DFT results

| Formula | Symmetry | System | Method | Remark | Result |
|---|---|---|---|---|---|
| Ge$_3$(PO$_4$)F$_3$ | P1 | - | r2SCAN | - | bulk modulus K 13 GPa |
| Ca$_2$FeRh$_2$ | Immm | - | r2SCAN | - | C$_{11}$ 132 GPa; C$_{12}$ 93.3 GPa; C$_{13}$ 44.6 GPa; C$_{22}$ 149 GPa; C$_{23}$ 47.8 GPa; C$_{33}$ 125 GPa |
| hcp Tl(0001) on cubic TiCoSb(100) | - | - | r2SCAN+rVV10 | - | shortest nearest-neighbour distance across the interface 2.57 Å; interface dipole Δ -0.0619 eV |
| Bi$_2$GeS$_4$ | R$\bar{3}$m | hole transport | HSE06+SOC | - | S at carrier concentration 1e+18 cm⁻³ and T = 900 K 171 μV/K; S at carrier concentration 1e+19 cm⁻³ and T = 900 K 522 μV/K; S at carrier concentration 1e+20 cm⁻³ and T = 900 K 357 μV/K; S at carrier concentration 1e+21 cm⁻³ and T = 900 K 170 μV/K |
| FeCoP$_2$ | Pmn2$_1$ | - | r2SCAN | - | modulus of rigidity (G) 145 GPa; tensile modulus 356 GPa; negative ratio of transverse to axial strain 0.23; D$_{calc}$ 6.58 g/cc; B 216 GPa; universal anisotropy index (5G_V/G$_R$ + K$_V$/K$_R$ − 6) 0.08 |
| SrGaSn | P6$_3$/mmc | hole transport | HSE06+SOC | - | S at carrier concentration 1e+18 cm⁻³ and T = 300 K -5 μV/K; S at carrier concentration 1e+19 cm⁻³ and T = 300 K -4 μV/K; S at carrier concentration 1e+20 cm⁻³ and T = 300 K -3 μV/K; S at carrier concentration 1e+21 cm⁻³ and T = 300 K -1 μV/K |
| Ge$_2$Si$_{13}$As | P1 | small pair separation | LDA | doubtful: it includes the strain energy of another functional's geometry | pairwise interaction energy ΔE$_{int}$ (positive = repulsive) 0.071 eV |
| MgIn$_2$Se$_4$ | R$\bar{3}$m | - | r2SCAN+rVV10 | - | volume per atom 27 Å3/atom |